According to r2SCAN-L, AgCsF₆Pt (P312, no. 149) has a cell volume (Z = 1) of 188.6 Å³.
At the OFR2 level, MoNi₄ (I4/m, no. 87) shows a unit cell volume (Z = 2) of 112.5 Å³ and a volume per atom of 11.25 Å³.
According to RPBE, NiSc (Pm-3m, no. 221) has a cell volume (Z = 1) of 32.86 Å³.
At the rev-vdW-DF2 level, Cd2Zn3S4Se (R3m) shows a volume of the unit cell (hexagonal axes) of 689.4 Å³, a number of formula units Z of 3 and a volume per atom of 22.98 Å³.
According to DFT (PBEsol), CeSi (Pnma, no. 62) has a unit cell volume of 178.7 Å³ and a number of formula units Z of 4.
At the r2SCAN+rVV10 level, Li₂Ni₃Sb₂ (R3m, no. 160) shows a cell volume V (hexagonal axes) of 301.8 Å³ and a number of atoms in the cell of 21.
At the DFT (PBEsol) level, Cd₃MgSeTe₃ (Pmm2, no. 25) shows a unit cell volume (8 atoms) of 257.4 Å³.
At the DFT (PBEsol) level, Rh₆Ti₇ (R-3m, no. 166) shows a unit cell volume (hexagonal axes) of 586.0 Å³, a number of formula units Z of 3 and a volume per atom of 15.03 Å³.
According to r2SCAN+rVV10, Ru5Rh (C2/m) has a unit cell volume of 322.0 Å³ and a number of formula units Z of 4.
At the DFT (PBEsol) level, TaNb5N6 (Pmm2) shows a conventional cell volume (12 atoms) of 127.7 Å³.
According to r2SCAN meta-GGA, Ni2Pd2In5Bi (P3m1) has a unit-cell volume (Z = 1) of 196.4 Å³.
At the DFT (PBEsol) level, Al₆HfRu₃Ti₂ (Imm2, no. 44) shows a unit cell volume (Z = 2) of 350.7 Å³.
At the EAM (force field) level, Ag₅Pb (R32, no. 155) shows a unit cell volume (hexagonal axes, Z = 3) of 346.7 Å³ and a volume per atom of 19.26 Å³.
According to r2SCAN meta-GGA, CuCoSeCl (I212121) has a unit-cell volume (Z = 4) of 331.4 Å³.
At the PET-OMAD-S (machine-learned potential) level, TaTe₄ (P4/mcc, no. 124) shows a volume of the unit cell (Z = 2) of 288.4 Å³ and a volume per atom of 28.84 Å³.
According to DFT (PBEsol), GaInO₃ (R3m, no. 160) has a unit cell volume (hexagonal axes, 15 atoms) of 182.2 Å³.
According to PET-MAD-S 1.6 (machine-learned potential), BeHg₂Te₅Zn₂ (R3m, no. 160) has a conventional cell volume (hexagonal axes) of 900.4 Å³ and a number of formula units Z of 3.
According to PBE+D3, SnGeSi2O8 (P3) has a unit cell volume of 213.1 Å³, a number of atoms in the cell of 12 and a volume per atom of 17.76 Å³.
According to PET-OMAD-S (machine-learned potential), AuCaGaPd (R3m, no. 160) has a unit cell volume (hexagonal axes) of 242.0 Å³ and a number of atoms in the cell of 12.
At the HSE06 hybrid DFT level, Pb₃S₂Sn₃Te₄ (Pm, no. 6) shows a unit-cell volume of 374.2 Å³ and a number of atoms in the cell of 12.
At the DFT (PBEsol) level, Ge₃N₈Si₃ (C2, no. 5) shows a unit cell volume of 295.1 Å³ and a number of atoms in the cell of 28.
At the SevenNet-0 (machine-learned potential) level, MgO₆Sn₂Zn (Pmc2₁, no. 26) shows a unit cell volume of 229.1 Å³ and a number of formula units Z of 2.
At the r2SCAN meta-GGA level, PbTh₂ (I4/mmm, no. 139) shows a volume of the conventional unit cell (12 atoms) of 385.1 Å³.
According to r2SCAN meta-GGA, CoGePt₃Si₃ (Pm, no. 6) has a conventional cell volume of 116.0 Å³ and a number of formula units Z of 1.
According to r2SCAN meta-GGA, B₂MoU (Pnma, no. 62) has a unit-cell volume (Z = 4) of 206.7 Å³ and a volume per atom of 12.92 Å³.
According to DFT (PBE), B₂HoLuO₆ (P-1, no. 2) has a volume of the unit cell (20 atoms) of 223.4 Å³.
At the r2SCAN meta-GGA level, K2ThPbSeS3 (Pm) shows a volume of the conventional unit cell of 236.0 Å³ and a number of formula units Z of 1.
According to DFT-LDA, CaRhSn₅ (P4/mmm, no. 123) has a volume of the unit cell (Z = 1) of 161.7 Å³.
At the LAK level, bcc Fe (Im-3m, no. 229) (remark: doubtful) shows a unit cell volume of 25.17 Å³ and a number of atoms in the cell of 2.
At the r2SCAN meta-GGA level, Mo₂Ti (Fd-3m, no. 227) shows a cell volume (24 atoms) of 404.4 Å³ and a volume per atom of 16.85 Å³.
According to PET-OMAD-S (machine-learned potential), MoRu₂Ti (P4/mmm, no. 123) has a unit-cell volume of 56.82 Å³ and a number of formula units Z of 1.
At the PET-OMat-S (machine-learned potential) level, Cl₂F₆TiV (Fm-3m, no. 225) shows a volume of the unit cell of 536.2 Å³ and a number of formula units Z of 4.